Computed values

Sb2SeCl (R-3m), temperature: 300, doping: 20
functional: r²SCAN
conductivity effective mass at an electron concentration of 10²⁰ cm⁻³ and 300 K: 0.29 m₀
complexity factor (n-type, 10²⁰ carriers/cm³, 300 K): 1.9
hole conductivity effective mass m*_c (p = 10²⁰ cm⁻³, T = 300 K): 0.58 m₀
complexity factor (p-type, 10²⁰ carriers/cm³, 300 K): 1.0
two-signed thermopower at 300 K: -22 μV K⁻¹